At the r2SCAN level, YScRuRh (F-43m) shows a formation energy relative to the convex hull of 40 meV/atom, an atomisation energy per atom of 5.66 eV atom⁻¹, a density of states at the Fermi level of 0.46 per eV per atom, an unenhanced Sommerfeld coefficient γ of 4.32 mJ/(mol K²) and a mass per unit volume of 7.80 g/cm3.
At the r2SCAN level, monoclinic Y2Rh2In3 (C2/m) shows a formation energy relative to the convex hull of 24 meV/atom, an atomisation energy per atom of 4.51 eV atom⁻¹, a density of states at the Fermi level of 0.47 per eV per atom, an unenhanced Sommerfeld coefficient γ of 7.70 mJ/(mol K²) and a mass per unit volume of 8.01 g/cm3.
At the r2SCAN level, tetragonal Sr2Ag4In3Sn (P-4m2) shows a formation energy relative to the convex hull of 53 meV/atom, an atomisation energy per atom of 2.88 eV atom⁻¹, a density of states at the Fermi level of 0.44 per eV per atom, an unenhanced Sommerfeld coefficient γ of 10.3 mJ/(mol K²), a mass per unit volume of 6.95 g/cm3 and a formation energy with SOC of -0.333 eV atom⁻¹.
At the r2SCAN level, Ti5Fe4Cu (P4/mmm) shows a formation energy relative to the convex hull of 24 meV/atom, an atomisation energy per atom of 4.78 eV atom⁻¹, a density of states at the Fermi level of 0.58 per eV per atom, an unenhanced Sommerfeld coefficient γ of 13.6 mJ/(mol K²) and a mass per unit volume of 6.56 g/cm3.